DFT results

Nd₃AgSiSe₇ (P6₃); an optimally tuned hybrid (PBE-based) (remark: 4f levels left out); theoretical difference between the minimum direct gap and the fundamental gap with the optimally tuned hybrid functional: 0.20 eV; tuned short-range Fock exchange fraction α: 34.7 %; mean-square spread of the Wannier orbital chosen for optimal tuning: 2.66 Å²
Ti₂SnO₆ (P3̄1m); an optimally tuned hybrid (PBE-based, with a spin-orbit correction); theoretical difference between the minimum direct gap and the fundamental gap with the optimally tuned hybrid functional: 0.50 eV
CsBSe₃ (P2₁/c); an optimally tuned hybrid (PBE-based, with a spin-orbit correction); theoretical difference between the minimum direct gap and the fundamental gap with the optimally tuned hybrid functional: 0.11 eV